DFT results

hcp Al in P63/mmc (+0.8% uniaxial strain along [0001]) was studied in OFR2 (remark: doubtful: the k-mesh, or the interpolation on it, may be too coarse), where its energy relative to the unstrained structure equals 0.729 meV per atom and its uniaxial stress σ (positive in tension) equals 1.581 GPa. Within DFT (r2SCAN), CsRbK₂Pt₂Te₄ in C2 (+0.5% biaxial strain in the (010) plane) is found to have an energy relative to the unstrained structure of 0.369 meV per atom and an average in-plane stress (σ_xx + σ_yy)/2 (tensile > 0) of 0.333 GPa. CoPtNi intermetallic in P3m1 (-1.5% biaxial strain in the (11-20) plane) was studied in PET-OMat-S (machine-learned potential), where its energy relative to the unstrained structure equals 7.198 meV per atom and its average in-plane stress (σ_xx + σ_yy)/2 (tensile > 0) equals -6.079 GPa. CsKRb₂Mg₄P₄ in I4mm (-1% biaxial strain in the (100) plane) was studied in MACE-MPA-0+D3(BJ) (machine-learned potential), where its energy relative to the unstrained structure equals 1.237 meV per atom and its average in-plane stress (σ_xx + σ_yy)/2 (tensile > 0) equals -0.800 GPa.